{"formula": "magnesium zinc indium fluoride (MgZnIn2F6)", "sg": "Fm-3m", "xc": "r2SCAN meta-GGA", "bandgap pressure coefficient αP [meV/GPa]": -20.3, "calculated change in band gap per unit volumetric strain [eV]": 1.66, "calculated dE_g^dir/d ln V [eV]": 1.66, "bulk modulus [GPa]": 81.6}
{"formula": "indium tantalum nitride (InTa2N2)", "sg": "P3m1", "xc": "r2SCAN meta-GGA", "maximum local magnetic moment [μ_B]": 0.12, "magnetisation μ0M [T]": 0.09, "absolute DOS spin polarization at EF [%]": 67}
{"formula": "TiHfPtSe6", "sg": "P312", "xc": "r²SCAN+rVV10", "lowest zone-center optical phonon frequency (negative if imaginary) [1/cm]": -27.77}
{"formula": "gallium aluminum nitride (GaAl2N3)", "sg": "Cc", "case": "point defect C_N, on the 4a site, fractional coordinates 0.37, 0.41, 0.12", "xc": "r²SCAN with HSE06 band edges", "unpaired electron number in the q = +1 state": 2, "unpaired electron number in the q = 0 state": 1, "unpaired electron number in the q = -1 state": 0.00}
{"formula": "KXe34Cl (10-10)", "sg": "P-6m2", "xc": "r²SCAN+rVV10", "γ_surf [J/m²]": 0.1}
{"formula": "ScFe6Ga6 intermetallic", "sg": "Immm", "xc": "r2SCAN meta-GGA", "elastic shear modulus [GPa]": 73, "Young's modulus [GPa]": 185}
{"formula": "Nb3Mo2", "sg": "Fmmm", "xc": "HSEsol", "volume [Å³ per atom]": 16}
{"formula": "tungsten boride (W5B21)", "sg": "P63/m", "xc": "HSE06 hybrid DFT", "bulk modulus [GPa]": 303}